First-principles data

Q: What does DFT (r2SCAN) give for Hf2 Rh1 Si2 (P4/mbm)?
A: The average Bader volume per Hf atom is 14.0 Å3, the average Bader volume per Rh atom is 20.5 Å3 and the average Bader volume per Si atom is 16.1 Å3.

Q: What does DFT (r2SCAN) give for Ga7 Sn1 (Fm-3m)?
A: The average Bader volume per Ga atom is 18.9 Å3 and the average Bader volume per Sn atom is 22.7 Å3.

Q: What does DFT (r2SCAN) give for Cu2ZnAl (P4/mmm)?
A: The average Bader volume per Cu atom is 15.2 Å3, the average Bader volume per Zn atom is 12.4 Å3 and the average Bader volume per Al atom is 7.6 Å3.

Q: What does r2SCAN+rVV10 give for C2H8N2O3 (Pna21)?
A: The average Bader volume per C atom is 9.5 Å3, the average Bader volume per H atom is 5.2 Å3, the average Bader volume per O atom is 16.0 Å3 and the average Bader volume per N atom is 8.1 Å3.